Y₃AuGa₁₂ (#123) was studied in r2SCAN meta-GGA, where its atomic volume equals 18.9 Å3/atom.
Within r2SCAN+rVV10, Rb8Sb2Se (Immm) is found to have an atomic volume of 42.7 Å3/atom.
Ta₇V (#47) (-0.8% biaxial strain parallel to (100)) was studied in r2SCAN meta-GGA, where its atomic volume equals 17.4 Å3/atom.
Within r2SCAN+rVV10, C₁₅H₁₅BrN₂O₃ (#2) is found to have an atomic volume of 9.4 Å3/atom.